Simulation summary

Calculations on FrBe2BO3F2 (space group No. 155) with DFT (r2SCAN) yield an EFG tensor eigenvalue V_zz for B of 2.60 ×10²¹ V/m², a (V_xx − V_yy)/V_zz at the B site of 0.00, a size of the B NMR quadrupolar coupling C_Q of 2.55 MHz, a position of the highest-frequency peak in the boron NQR spectrum of 1.27 MHz, an EFG tensor eigenvalue V_zz for O of 6.10 ×10²¹ V/m² and a (V_xx − V_yy)/V_zz at the O site of 0.57.
Calculations on SnAl2Se4 (space group No. 66) with r2SCAN+rVV10 shifted to the HSE06 gap yield a long-wavelength refractive index of 2.85, a clamped-ion dielectric permittivity ε(∞) of 8.10, an index of refraction at 589 nm of 3.21, a Δn (long-wavelength limit) of 0.151, a birefringence at 589 nm of 0.302 and an E_onset (direct absorption, α = 1/μm) of 2.67 eV.
With PBEsol+DMFT at 600 K with a fixed double counting, paramagnetic, we obtain for MnW13Ti2 (space group No. 166) (double counting: fixed, bands: pbesol, kelvin: 600) a paramagnetic DMFT band gap of 0.0 eV, a correlation-induced mass enhancement calculated with DMFT of 1.09, a DMFT Sommerfeld coefficient per mole of formula units of 18.1 mJ/(mol K²), a maximum single-axis long-lived local moment of the paramagnetic phase from DMFT of 0.36 μ_B and a largest DMFT instantaneous on-site magnetic moment (z component) of 2.07 μ_B.
Calculations on C5H8Te3 (space group C2/c) with HSE06+D3 yield an average electron effective mass of 1.03 m₀.
Calculations on NiAs-type aluminum phosphide (at 2 GPa) with DFT (PBEsol) yield a lowest Γ-point phonon frequency excluding acoustic modes (imaginary reported as negative) of 198.6 cm⁻¹.
With r2SCAN+rVV10, we obtain for Hf5Ba6S16 (space group No. 139) a second-order elastic constant C11 of 159 GPa, a second-order elastic constant C12 of 35.2 GPa, a second-order elastic constant C13 of 37.4 GPa, a second-order elastic constant C33 of 146 GPa, a second-order elastic constant C44 of 31.3 GPa and a second-order elastic constant C66 of 36.9 GPa.
With r2SCAN+rVV10, we obtain for neutral V_Te in tetradymite (Bi2Te2S) (space group No. 166) (Te-rich) an energy of formation with atoms fixed at their unrelaxed positions of 2.08 eV and a net magnetic moment change Δμ of 0.0 μ_B.
With hybrid DFT (HSE06), we obtain for Ga2BaPo4 (space group No. 97) a mean atomic volume of 38 A^3/atom.
With DFT (r2SCAN), we obtain for NpPb2SrO6 (space group No. 146) an average electron effective mass of 15.00 m₀.
With hybrid DFT (HSE06), we obtain for the (H_i + As_Si) complex in zinc-blende Si0.5Ge0.5 (space group No. 216) (an ordered alloy) (remark: As_Si–H_i can rearrange into a lower defect) a μ_spin(q = +2) of 0 μ_B.
With r2SCAN+rVV10 with HSE06 band edges, we obtain for Cu on Th's site in TlCuThSe3 (space group Cmcm) (in the growth that favours it most) (remark: further charges may be stable) a defect formation energy of the +3 charge state for E_F at the valence band edge of 2.33 eV, a defect formation energy of the +1 charge state for E_F at the valence band edge of 1.86 eV, a defect formation energy of the 0 charge state for E_F at the valence band edge of 2.11 eV, a defect formation energy of the -1 charge state for E_F at the valence band edge of 2.33 eV, a defect formation energy of the -2 charge state for E_F at the valence band edge of 3.12 eV and a defect formation energy of the -3 charge state for E_F at the valence band edge of 3.97 eV.
With r2SCAN+rVV10, we obtain for F-43m InSb(100) on I41/a HfGeO4(001) a W_sep of 0.55 J/m^2, a shortest interatomic distance across the interface of 2.32 Å and an interface dipole (ID) of -0.01 eV.
With Boltzmann equation in r2SCAN+U, we obtain for wolframite-type manganese molybdate (remark: without scattering by spins) a ratio of κ_ph along the most conductive direction to that along the least conductive (300 K, Boltzmann equation, r²SCAN+U) of 2.63, a lowest directional κ_L at 300 K (r2SCAN+U, phonon BTE) of 2.71 W/m·K, a κ_l,avg (300 K, phonon BTE, r2SCAN+U) of 4.76 W/m·K and an average κ_lat (r2SCAN+U, 300 K, grain size 50 nm) of 3.5 W/m·K.
Calculations on InNaS2 (space group No. 33) with DFT (r2SCAN) yield a ΔH_f of -1.1 eV per atom.
With DFT (r2SCAN), we obtain for V4Ti2As3N3 (space group No. 15) a Bader partial charge averaged over Ti sites of 1.63 e, a Bader partial charge averaged over V sites of 1.32 e, a Bader partial charge averaged over As sites of -1.06 e and a Bader partial charge averaged over N sites of -1.78 e.
Calculations on Au5Fe3 (space group No. 10) with BEEF-vdW (remark: not the ground state; doubtful: it includes the strain energy of another functional's geometry) yield a ΔH_f of 0.3 eV per atom.
With r2SCAN+U, we obtain for Pu2TlCs3Cl9 (space group No. 12) a mean atomic volume of 37 A^3/atom.
With v2-sregTM, we obtain for TlPd2La2 (space group No. 127) (at 4.5 GPa) (remark: doubtful) a DOS within ~0.2 eV of E_F of 0.541 states/eV per atom.
Calculations on RbBe2B2O4(BO3) (space group Pmn21) with DFT (r2SCAN) yield a Fröhlich coupling constant α for electrons of 3.23, a polaron binding energy E_pol (electron) of 202 meV, a polaron effective mass m*_p (electron) of 1.3 m₀ and an averaged LO-phonon energy E_LO of 60 meV.
With DFT (PBEsol), we obtain for ordered LuNiGe0.5Si0.5 (space group No. 187) (on the lattice of La2Ni2GeSi) a DOS within ~0.2 eV of E_F of 0.844 states/eV per atom, an isotropically averaged Drude plasma energy of 4.933 eV, an unscreened plasma energy in the basal plane of 5.663 eV, a free-carrier plasma energy in the c direction of 2.977 eV, a bulk resistivity × MFP, directional mean of 10.52 10⁻¹⁶ Ω m² and an ab-plane ρ × λ of 8.439 10⁻¹⁶ Ω m².
With r2SCAN+rVV10, we obtain for HfC(100) on top of BAsO4(100) (remark: this method failed a lab check: work of separation) a W_sep of 0.603 J/m^2.
Calculations on Si_O (site 1 of 3) in gamma-trititanium pentoxide (space group No. 15) (1 in 20) with DFT (PBEsol) yield an energy of substitution of 8.0 eV.
Calculations on Ti4B2PSe (space group No. 187) with DFT (LDA) yield a mean atomic volume of 13 A^3/atom.
With HSE06 + SOC, we obtain for electron carriers in ordered ZnGeAs1.5P0.5 (space group No. 5) a thermoelectric power at 300 K and a carrier density of 1e+18 cm⁻³ of -297 μV K⁻¹, a thermoelectric power at 300 K and a carrier density of 1e+19 cm⁻³ of -184 μV K⁻¹, a thermoelectric power at 300 K and a carrier density of 1e+20 cm⁻³ of -95 μV K⁻¹ and a thermoelectric power at 300 K and a carrier density of 1e+21 cm⁻³ of -41 μV K⁻¹.
With r2SCAN with HSE06 band edges, we obtain for Cu_Zn in wurtz-kesterite copper zinc silicon sulfide (in the growth that favours it most) (remark: further charges may be stable) a defect formation energy of the -1 charge state for E_F at the valence band edge of 1.07 eV and a defect formation energy of the -3 charge state for E_F at the valence band edge of 7.35 eV.
Calculations on a (100) slab of PbGaO4B (space group No. 62) (O (out of 3 O) termination above B, 2 O (out of 3 O) and O) with DFT (r2SCAN) yield a height of occupied surface states above the valence-band maximum (VBM) of 0.68 eV and a mean of the two principal surface stresses (tension positive) of -0.8 N/m.
With DFT (r2SCAN), we obtain for Hf4CN2 (space group No. 12) an incompressibility of 220 GPa.
With r2SCAN with HSE06 band edges, we obtain for N on O's site in MgGe2O5 (space group P-1) (site 2i at 0.41 0.2 0.0) an emission bandwidth at 300 K for hole capture by a center of charge -1 of 0.71 eV.
Calculations on PtNiBa2N (space group No. 123) with DFT (r2SCAN) yield an absorption cross section per particle volume (C_abs/V) for a small sphere immersed in water, 400 to 700 nm of 17 μm²/μm³ and an absorption cross section per particle volume (C_abs/V) for a small sphere immersed in water, 700 to 1350 nm of 4.9 μm²/μm³.
Calculations on In3RuSc12 (space group No. 123) with DFT (r2SCAN) yield a mean atomic volume of 22 A^3/atom.
Calculations on AlCuF6 (space group No. 14) with r2SCAN+rVV10 yield an incompressibility of 58 GPa.
With hybrid DFT (HSE06), we obtain for YTbTl2S4 (space group No. 10) (remark: 4f levels left out) a theoretical smallest direct gap of 2.36 eV, a theoretical band gap with SOC of 1.94 eV and a theoretical minimum vertical band gap in the presence of SOC of 2.34 eV.